First-principles data

Calculations on monoclinic Cs₂O₄TiZn (P2₁, monoclinic) with r2SCAN yield a volume of the conventional unit cell of 304.0 Å³ and a number of atoms in the cell of 16.
Calculations on tetragonal Ta₃VW₂ (P4/mmm, tetragonal) with SevenNet-0 (machine-learned potential) yield a volume of the conventional unit cell (Z = 1) of 99.87 Å³ and a volume per atom of 16.65 Å³.
Calculations on FePdSb4 (P21/c) with PBEsol yield a volume of the conventional unit cell of 254.2 Å³ and a number of formula units Z of 2.
Calculations on Ti2HfCN2 (I4/mmm) with PET-OMat-S (machine-learned potential) yield a volume of the conventional unit cell (12 atoms) of 128.2 Å³.
Calculations on Na2AcYS4 (P2/m) with r2SCAN+D3(BJ) yield a volume of the conventional unit cell (Z = 1) of 196.3 Å³.
Calculations on monoclinic BLa₇ (P2₁/m, monoclinic) with r2SCAN yield a volume of the conventional unit cell of 2195 Å³ and a number of formula units Z of 8.
Calculations on orthorhombic AgBr₄NaRb₂ (Imma, orthorhombic) with r2SCAN+rVV10 yield a volume of the conventional unit cell of 1001 Å³ and a number of atoms in the cell of 32.
Calculations on cubic Br₆Cs₃Sb (Fm3̄m, cubic) with PBE yield a volume of the conventional unit cell of 1935 Å³ and a number of atoms in the cell of 40.
Calculations on orthorhombic CGaV₃ (Cmcm, orthorhombic) with r2SCAN yield a volume of the conventional unit cell of 239.8 Å³ and a number of atoms in the cell of 20.
Calculations on orthorhombic ordered PbGe₀.₅Si₀.₅ (C222, orthorhombic) with r2SCAN yield a volume of the conventional unit cell of 199.2 Å³, a number of atoms in the cell of 8 and a volume per atom of 24.90 Å³.
With PET-OMat-S (machine-learned potential), we obtain for trigonal ordered Ga₀.₇₅Al₀.₂₅N (P3m1, trigonal) a volume of the conventional unit cell (8 atoms) of 91.76 Å³ and a volume per atom of 11.47 Å³.
With PET-OMat-S (machine-learned potential), we obtain for orthorhombic Hf₃Rh (Cmcm, orthorhombic) a volume of the conventional unit cell (Z = 4) of 318.3 Å³.
Calculations on rhombohedral F₆FeNiRb₂ (R3m, rhombohedral) with PBE+U yield a volume of the conventional unit cell (hexagonal axes) of 944.4 Å³ and a number of formula units Z of 6.
With r2SCAN, we obtain for trigonal CrP₂V (P3̄m1, trigonal) a volume of the conventional unit cell (Z = 1) of 56.60 Å³.
Calculations on cubic AgGeSb (F4̄3m, cubic) with LDA yield a volume of the conventional unit cell of 267.1 Å³ and a number of formula units Z of 4.
With HSE06, we obtain for cubic Cs₂F₆InTl (Fm3̄m, cubic) a volume of the conventional unit cell (40 atoms) of 872.0 Å³ and a volume per atom of 21.80 Å³.
Calculations on rhombohedral FeO₆Sb₂Sc (R3m, rhombohedral) with PBEsol yield a volume of the conventional unit cell (hexagonal axes) of 413.5 Å³, a number of atoms in the cell of 30 and a volume per atom of 13.78 Å³.
With r2SCAN, we obtain for ScHfRh2 (Fm-3m) a volume of the conventional unit cell (Z = 4) of 270.6 Å³.
Calculations on orthorhombic Ba₇BiTe₅ (Cmcm, orthorhombic) with r2SCAN+rVV10 yield a volume of the conventional unit cell of 2332 Å³, a number of formula units Z of 4 and a volume per atom of 44.84 Å³.
With r2SCAN+rVV10, we obtain for monoclinic InS₄Zr₂ (P2/m, monoclinic) a volume of the conventional unit cell (Z = 1) of 176.0 Å³.
With PBE, we obtain for trigonal C₂HfTa (P3̄m1, trigonal) a volume of the conventional unit cell of 49.65 Å³ and a number of formula units Z of 1.
With SevenNet-l3i5 (machine-learned potential), we obtain for Sc8AlIn3Se4 (R-3m) a volume of the conventional unit cell (hexagonal axes) of 1052 Å³, a number of atoms in the cell of 48 and a volume per atom of 21.91 Å³.
Calculations on huanzalaite (magnesium wolframate) with PET-OMAD-S (machine-learned potential) yield a volume of the conventional unit cell (12 atoms) of 131.6 Å³.
With PBE+D3, we obtain for orthorhombic AgCuO (Cmme, orthorhombic) a volume of the conventional unit cell of 186.5 Å³ and a number of formula units Z of 4.
With SevenNet-l3i5 (machine-learned potential), we obtain for orthorhombic MoRhW₆ (Cmmm, orthorhombic) a volume of the conventional unit cell (16 atoms) of 255.9 Å³ and a volume per atom of 15.99 Å³.
Calculations on B2 AlY with PBEsol yield a volume of the conventional unit cell (Z = 1) of 45.32 Å³.
Calculations on Ba5ZnCd5 (Amm2) with PET-OMat-S (machine-learned potential) yield a volume of the conventional unit cell of 804.8 Å³, a number of atoms in the cell of 22 and a volume per atom of 36.58 Å³.
Calculations on tetragonal AlKS₆Si₂ (I4/mcm, tetragonal) with r2SCAN+rVV10 yield a volume of the conventional unit cell of 1026 Å³, a number of formula units Z of 4 and a volume per atom of 25.65 Å³.
With r2SCAN, we obtain for Cr3C2 (Pnma) a volume of the conventional unit cell (Z = 4) of 178.4 Å³.
With r2SCAN+rVV10, we obtain for tetragonal ordered Ba₀.₅Ca₀.₅Te (I4₁/amd, tetragonal) a volume of the conventional unit cell of 605.9 Å³, a number of atoms in the cell of 16 and a volume per atom of 37.87 Å³.
With PBEsol, we obtain for KBr (Pm-3m) a volume of the conventional unit cell of 60.99 Å³ and a number of formula units Z of 1.
Calculations on monoclinic Cl₆K₂NbV (C2/m, monoclinic) with r2SCAN+U yield a volume of the conventional unit cell of 517.8 Å³ and a number of formula units Z of 2.